| Compound | Space group | System | Theory | Remark | Result |
|---|---|---|---|---|---|
| BaLaNd2Au3 | Cmcm | - | r²SCAN | - | ΔH_f -0.73 eV atom⁻¹ |
| LiAuI4 | P21/c | - | r2SCAN+rVV10 | - | ΔH_f -0.50 eV atom⁻¹ |
| C10H8BrS8 | C2/c | - | HSE | - | calculated electronic band gap 0.00 eV |
| tetragonal Mn2P | No. 140 | - | r²SCAN | - | lowest Γ-point phonon frequency excluding acoustic modes (imaginary reported as negative) 172.7 cm^-1 |
| orthorhombic Al5CoPtTa | No. 25 | - | MACE-MPA-0 (machine-learned potential) | - | lowest Γ-point phonon frequency excluding acoustic modes (imaginary reported as negative) 64.07 cm^-1 |
| orthorhombic BaCuTe3Y | No. 63 | - | derived from AMSET without the carriers' screening of phonons (r2SCAN's bands fitted to HSE06's, with spin-orbit coupling), and from the phonons' Boltzmann equation (r2SCAN+rVV10) | - | n-type zT_max at 900 K with κ_lat extrapolated from 300 K 0.62 |
| monoclinic AlAuCaMg | No. 12 | - | r²SCAN | - | magnitude of C_Q(Mg) 6.82 MHz; highest nuclear quadrupole resonance frequency of magnesium 1.90 MHz; V_zz(Al) 1.60 ×10²¹ V/m²; asymmetry parameter of the electric field gradient at Al 0.23; magnitude of C_Q(Al) 5.68 MHz; highest nuclear quadrupole resonance frequency of aluminum 1.69 MHz |
| Ca2MnO4 | Cmce | - | r2SCAN+U | - | total magnetic moment per atom 0.00 μB per atom |
| Ga (010)/single-layer antimonene contact | - | - | r2SCAN+rVV10 with HSE06 band edges | the sheet didn't stay whole; this method failed a lab check: a barrier's change between two contacts, against spectra | Φ_Bn 0.82 eV; Φ_Bp 0.65 eV |
| RbLiCdTe2 | I-4m2 | - | r2SCAN + SOC | - | VB split-off energy 0.80 eV; valence-band spin splitting Δ_v 0.00 meV; spin-splitting coefficient α_VB 0.07 eV Å; conduction-band spin splitting 0.00 meV; spin-splitting coefficient α_CB 0.19 eV Å |
| Hg2Zn3Se4Te | R3m | at 2 GPa | GGA-PBEsol | - | cell volume per atom 25.2 Å³/atom |
| cubic CaF2 | - | Na substituting for Ca (NaCa) | HSE | further charges may be stable | full width at half maximum of the emission band at 300 K for electron capture at charge 0 1.15 eV |